Simulation summary

Within r2SCAN+U, Ba2CaNpO6 (P2_1/c) is found to have a largest spin moment within a sphere of 1.05 μB and a best other order less best altermagnet of -0.4 meV per magnetic atom.
Within r2SCAN+rVV10, Ba2RhIn (Cm) is found to have a magnetisation of 0.034 T and a spin polarisation at Fermi level of 11 %.
TmCuB5O10 (Ibam) was studied in r2SCAN, where its highest phonon frequency equals 1543 cm-1, its highest longitudinal phonon frequency at gamma equals 1528 cm-1, its mean phonon frequency equals 608 cm-1, its Debye temperature of the mean phonon frequency equals 1166 K, its widest phonon gap equals 124 cm-1 and its zero point energy equals 113.0 meV/atom.
Within r2SCAN, LaRuSn2 (P2_1/m) is found to have an electrons per atom (filled shells, La 5d) of 2.1, a band centre from the Fermi level (filled shells, La 5d) of -2.23 eV, an electrons per atom (filled shells, La 4f) of 0.2, a band centre from the Fermi level (filled shells, La 4f) of -1.54 eV, an electrons per atom (filled shells, Ru 4d) of 7.6 and a band centre from the Fermi level (filled shells, Ru 4d) of -2.15 eV.